Simulation summary

strained cells' stresses (r²SCAN) run on MgCdZn2O4 in I-42m finished: longitudinal elastic modulus (AMSET input) = 178 GPa